- MgRuGa (Amm2): r2SCAN imaginary part of the interband dielectric function at 3 eV 8.9, imaginary part of the interband dielectric function at 5 eV 13
- rhombohedral Pb2SeBr2 (No. 166), -1.2% uniaxial strain along [1-100]: r2SCAN+rVV10 atomic volume 32.5 Å3/atom
- YbBiO4 (I41/amd): HLE17 (remark: doubtful) directionally averaged hole effective mass (harmonic mean) 2.781 m₀
- tetragonal Ca2Sc2Si2O (No. 139), at 300 K: r2SCAN v_median of heat carriers along the axis of smallest κ 2.7 km/s, median phonon lifetime (heat-carrying modes, minimum-κ direction) 18 ps
- rhombohedral calcium tungsten fluoride CaWF6 (No. 148): r2SCAN+U (remark: elastically unstable) single-crystal elastic constant C15 12.4 GPa
- triclinic YGaI2Cl2 (No. 2), -2% biaxial strain in the (001) plane: rVV10 (remark: doubtful) effective mass of electrons 1.15 m₀
- CuAl(11-2) (C2/m)/YbHg(110) (Pm-3m) stack: r2SCAN+rVV10 work of separation W_sep 2.11 J/m2, shortest nearest-neighbor distance across the interface 2.67 Å, work function of CuAl minus that of YbHg 0.97 eV
- orthorhombic Ba3Ir3In intermetallic (No. 63): r2SCAN Bader partial charge averaged over Ba sites 1.16 e, Bader partial charge averaged over Ir sites -1.20 e, Bader partial charge averaged over In sites 0.13 e